Crystal & Symmetry & Case & Theory & Result \\
\hline
CuPd$_{2}$Zn$_{6}$ & P6/mmm & - & r2SCAN meta-GGA & electrons per atom (filled shells, Pd 4d) 9.5; band centre from the Fermi level (filled shells, Pd 4d) -3.32 eV; electrons per atom (filled shells, Cu 3d) 9.8; band centre from the Fermi level (filled shells, Cu 3d) -3.28 eV; electrons per atom (filled shells, Zn 3d) 10; band centre from the Fermi level (filled shells, Zn 3d) -7.87 eV \\
Cu$_{4}$NaO$_{12}$Te$_{2}$Tl$_{3}$ & C2/m & - & r2SCAN meta-GGA & rms displacement along one axis at 0 K (Na) 0.066 Å; rms displacement along one axis at 0 K (Tl) 0.048 Å; rms displacement along one axis at 0 K (Cu) 0.043 Å; rms displacement along one axis at 0 K (Te) 0.031 Å; rms displacement along one axis at 0 K (O) 0.058 Å \\
ordered Mg$_{0.8}$Cd$_{0.2}$O & I4/m & - & GGA-PBEsol & elastic constant C33 263.7 GPa; elastic constant C44 111.0 GPa; Poisson's ratio (Hill average) 0.238; longitudinal speed of sound in a polycrystal 7.800 km/s; transverse speed of sound in a polycrystal 4.572 km/s; elastic Debye temperature 695.9 K \\
CaLaZn$_{10}$ & Pmmm & - & r2SCAN meta-GGA & interband ε2 (0.5 eV) 89; interband ε2 (0.75 eV) 46; interband ε2 (1 eV) 27; interband ε2 (1.25 eV) 24; interband ε2 (1.5 eV) 28; interband ε2 (2 eV) 25 \\
ordered SrSe$_{0.75}$S$_{0.25}$ & P4/mmm & $\mathrm{H_{i}}$, optimal growth conditions for forming the defect & r2SCAN+rVV10 with HSE06 band edges & formation energy with Fermi level at valence band top (charge +1) 0.18 eV; formation energy with Fermi level at valence band top (charge -1) 3.84 eV \\
NPdTi$_{3}$ & Pm-3m & - & r2SCAN meta-GGA & nearest neighbours (Ti–N) 2.05 Å; nearest neighbours (Ti–Pd) 2.89 Å \\
BaMn(CO3)F2 & P63/m & at 300 K & r2SCAN+U & lattice thermal conductivity (a) 1.3 W/(m K); lattice thermal conductivity (b) 1.3 W/(m K); lattice thermal conductivity (c) 1.5 W/(m K) \\
ScNbO$_{4}$ (scandium niobate) & Pnc2 & at a temperature of 600 K & r2SCAN meta-GGA & frequency below which heat is carried in 100 nm grains (50%) 95 cm-1; frequency below which heat is carried in 100 nm grains (90%) 295 cm-1 \\
orthoferrite TbFeO$_{3}$ & - & - & r2SCAN+U+rVV10 & shear modulus 93 GPa \\
Mg(OH)$_{2}$/SiH vdW heterojunction & - & - & r2SCAN+rVV10 & binding energy 8.06 meV/Å²; interface dipole -0.0326 eV \\
GeS$_{4}$Se$_{4}$V$_{4}$ & F-43m & - & r2SCAN meta-GGA & colour CIELAB (L*) 61; colour CIELAB (a*) -2; colour CIELAB (b*) -7; colour CIELAB (C*) 8 \\
AgLaZn$_{2}$ & F-43m & - & r2SCAN meta-GGA & volume 21.1 Å³/atom \\
La2Ir4CuSn3 & P-4m2 & - & r2SCAN meta-GGA & electrons per atom (filled shells, Cu 3d) 9.7; band centre from the Fermi level (filled shells, Cu 3d) -2.65 eV; electrons per atom (filled shells, Sn 5s) 1.3; band centre from the Fermi level (filled shells, Sn 5s) -8.22 eV; electrons per atom (filled shells, Sn 5p) 2.7; band centre from the Fermi level (filled shells, Sn 5p) -3.57 eV \\
AsAuLa$_{2}$ & Cmcm & - & r2SCAN+rVV10 & reflectance (450 nm) 35 %; reflectance (550 nm) 35 %; reflectance (633 nm) 31 %; reflectance (650 nm) 32 % \\
PdV3O9 & C2/c & - & r2SCAN meta-GGA & mean Bader charge (Pd) 1.52 e; mean Bader charge (V) 2.29 e; mean Bader charge (O) -0.93 e \\
Al$_{4}$Cu$_{5}$Ni(010) surface & Cm & 8.1 Å thick film & r2SCAN meta-GGA & work function 4.71 eV \\